DFT results

1. tetragonal intermetallic Ti$_2$PdSn [P4/mmm]: r2SCAN meta-GGA N(E$_F$) including spin-orbit coupling 0.58 per eV per atom